DFT results

Within HSE06 hybrid DFT, Hg vacancy in HgCd2Te2Se in Cmc21 is found to have an E$_{CBM}$ - E(0/2+) of 0.84 eV, an E(2-/0) - E$_{VBM}$ of 0.54 eV and an E$_{CBM}$ - E(2-/0) of 0.47 eV. Substitutional titanium on the niobium site in Ba$_2$GaNbO$_6$ in Fm$\bar{3}$m was studied in r²SCAN with HSE06 band edges, where its donor ionization energy (0/+) equals 4.21 eV, its acceptor ionization energy (-/0) equals 0.88 eV and its E$_{CBM}$ - E(-/0) equals 3.93 eV. Within HSE06 hybrid DFT, Cu on Tb's site in Tb3CuSiSe7 in P63 (remark: further charges may be stable; 4f levels left out) is found to have an E$_{CBM}$ - E(-/0) of 2.17 eV, an E(2-/-) - E$_{VBM}$ of 0.90 eV and an E$_{CBM}$ - E(2-/-) of 1.45 eV. Mg on Sr's site in Sr2MgMoO6 in I4/m was studied in r²SCAN with HSE06 band edges, where its E$_{CBM}$ - E(0/2+) equals 2.49 eV. Oxygen on the nitrogen site in La$_5$O$_2$NS$_4$ in C2/m was studied in r²SCAN with HSE06 band edges (remark: further charges may be stable), where its donor ionization energy (0/+) equals 0.04 eV. Substitutional aluminum on the silicon site in Rb$_2$Li$_2$SiO$_4$ in P$\bar{1}$ was studied in r²SCAN with HSE06 band edges, where its donor ionization energy (0/+) equals 5.57 eV, its acceptor ionization energy (-/0) equals 1.52 eV and its E$_{CBM}$ - E(-/0) equals 4.21 eV. Substitutional yttrium on the zinc site in indium gallium zinc oxide in R3m was studied in r²SCAN with HSE06 band edges (remark: further charges may be stable), where its donor ionization energy (0/+) equals 0.03 eV. Substitutional chlorine on the selenium site in monoclinic indium monoselenide was studied in HSE06 hybrid DFT, where its donor ionization energy (0/+) equals 0.01 eV.